With r2SCAN, we obtain for Co₃La₃SrC₃ [Pmmm] a magnetic moment per formula unit of 0.00 μB.

With r2SCAN, we obtain for LiNiSn2 [Fm-3m] a magnetic moment per formula unit of 0.00 μB.

With HSE06, we obtain for CuLiNaF₆ [P3̄1c] (remark: another spin order may be lower) a magnetic moment per formula unit of 1.00 μB.

Calculations on Zn₃PdMgPr [R3m] with r2SCAN (remark: 4f moments left out) yield a magnetic moment per formula unit of 0.00 μB.

Calculations on Mn₄Se₃S [P4̄3m] with PBEsol+SOC (remark: not the ground state) yield a magnetic moment per formula unit of 19.22 μB.

Calculations on Cs6V2Br5F7 [P4mm] with r2SCAN+U yield a magnetic moment per formula unit of 0.00 μB.

With r2SCAN+U, we obtain for FeO₂H [Pca2₁] a magnetic moment per formula unit of 0.00 μB.

Calculations on ZnP₂O₆ [Aea2] with r2SCAN yield a magnetic moment per formula unit of 0.00 μB.

With r2SCAN, we obtain for InMnNaS₃ [P2₁] a magnetic moment per formula unit of 0.00 μB.

Calculations on ThTe3 [P21/m] with HSE06+D3 yield a magnetic moment per formula unit of 0.00 μB.

Calculations on Al₄Ni₄Ru₃FeMn₄ [P4̄3m] with PBEsol (remark: another spin order may be lower) yield a magnetic moment per formula unit of 15.86 μB.

With PBE, we obtain for CsCr5Te2Se6 [C2/m] a magnetic moment per formula unit of 15.00 μB.

Calculations on RbF·H2O [Pnma] with r2SCAN yield a magnetic moment per formula unit of 0.00 μB.

Calculations on RbNiSbF6 [P3] with HSE06 yield a magnetic moment per formula unit of 2.00 μB.

Calculations on Fe₈Bi₁₀O₂₇ [Cm] with r2SCAN+U yield a magnetic moment per formula unit of 0.00 μB.

With HSEsol, we obtain for Ta₄CuBi₁₀LaO₂₈ [P1] a magnetic moment per formula unit of 0.00 μB.

With r2SCAN, we obtain for Pt2BiS [P4/nmm] a magnetic moment per formula unit of 0.00 μB.

With r2SCAN, we obtain for Sc4HfZr3 [C2/m] a magnetic moment per formula unit of 1.1 μB.

Calculations on Ir₅Tb₂P₂ [P4/mmm] with r2SCAN (remark: 4f moments left out) yield a magnetic moment per formula unit of 0.00 μB.

Calculations on TiPd₆CaSe₂S₆ [R3̄] with r2SCAN yield a magnetic moment per formula unit of 0.00 μB.

With r2SCAN+U, we obtain for Ta₂NiO₆ [P2₁/c] (remark: the magnetic order is undecided) a magnetic moment per formula unit of 2.00 μB.

Calculations on SnBe₂GeAs₄ [P222₁] with r2SCAN+rVV10 yield a magnetic moment per formula unit of 0.00 μB.

Calculations on Na2US3 [C2/m] with r2SCAN yield a magnetic moment per formula unit of 2.00 μB.

Calculations on IrNi₄Nb [F4̄3m] with PBE yield a magnetic moment per formula unit of 0.94 μB.